Sn$_{2}$SeS$_{3}$ (Cm); r2SCAN+rVV10 and r2SCAN; Raman shift of the strongest line: 310 cm⁻¹; percent area of the most intense Raman band: 37; scattering efficiency of the strongest Raman line: 3400 ×10⁻⁹ per cm per sr; total Raman scattering efficiency S: 9100 ×10⁻⁹ per cm per sr; average high-frequency dielectric constant ε$_{∞}$: 7.27
sodium cerate (Na$_{2}$CeO$_{3}$) (C2/m); r²SCAN; electric field gradient V$_{zz}$ at Ce: 12.9 ×10²¹ V/m²; electric field gradient asymmetry η at the cerium nucleus: 0.12